Calculations on TmNi4In intermetallic (F-43m) with DFT-r2SCAN yield a nearest neighbours (Ni–Ni) of 2.43 Å, a nearest neighbours (Ni–In) of 2.87 Å and a nearest neighbours (Tm–Ni) of 2.88 Å.
With DFT-r2SCAN, we obtain for yttrium gold telluride (Y4AuTe) (Pnma) a net magnetic moment of 0.16 μB per atom.
With r2SCAN with HSE06 band edges, we obtain for a chlorine atom occupying an oxygen lattice site in GeO3Sr (P-1) (crystallographic site 2i, (x, y, z) = (0.42, 0.1, 0.84)) a zero phonon line (hole capture at charge -1) of 3.45 eV, a relaxation energy (hole capture at charge -1) of 1.71 eV, a mean phonon energy (hole capture at charge -1) of 39 meV, a classical barrier to nonradiative capture (hole capture at charge -1) of 0.44 eV, an emission peak if radiative (hole capture at charge -1) of 1.74 eV and an emission width at 300 K (hole capture at charge -1) of 0.76 eV.
With DFT-r2SCAN, we obtain for palladium oxide (PdO2) (Pa-3) a density of states within about 0.4 eV of the Fermi level of 0.680 states/eV per atom.
Calculations on terbium cobalt germanide (TbCo6Ge6) (P6/mmm) with DFT-r2SCAN yield an interband ε2 (0.5 eV) of 62, an interband ε2 (0.75 eV) of 57, an interband ε2 (1 eV) of 39, an interband ε2 (1.25 eV) of 30, an interband ε2 (1.5 eV) of 24 and an interband ε2 (2 eV) of 17.
Calculations on tungsten nickel phosphide (WNiP6) (C2/m) with DFT-r2SCAN yield a volume of 16.4 Å³ per atom.
Calculations on a (110) slab of magnesium tin oxide (Mg3Sn2O7) (Cmc21) (outermost layer O, subsurface Mg and O, from the bulk band edges) with DFT-HSE06 yield a surface ionization energy of 7.86 eV.
Calculations on cesium rubidium cadmium phosphide (CsRbCd2P2) (P4mm) (+0.8% equibiaxial strain in (001)) with DFT-PBEsol yield a lowest optical phonon at the zone centre (negative if imaginary) of 61.56 cm⁻¹.
With r2SCAN+SOC, we obtain for Pb substituting for Sn in PtCuZn3Sn2 (P63/mmc) (1 in 12) a density of states within about 0.4 eV of the Fermi level of 0.248 states/eV per atom.
Calculations on a (10-10) surface slab of Mn3Ga intermetallic (approximately 9 Å thick, with Al on the outermost Ga sites) with DFT-r2SCAN (remark: doubtful) yield a net magnetic moment of 1.40 μB per atom.
Calculations on GeO6Y2Zn (P-1) with DFT-r2SCAN yield a volume of 12.3 Å³ per atom.
Calculations on sodium indium bromide (NaInBr4) (P212121) with r2SCAN+rVV10 yield a vibrational free energy (50 K) of 17 meV/atom, a vibrational free energy (100 K) of 8 meV/atom, a vibrational free energy (200 K) of -24 meV/atom, a vibrational free energy (298 K) of -68 meV/atom, a vibrational free energy (600 K) of -247 meV/atom and a vibrational free energy (1000 K) of -544 meV/atom.